Simulation summary

1. Y$_3$Sc (Pmm2): r2SCAN electronic density of states at the Fermi level N(E$_F$) 0.89 per eV per atom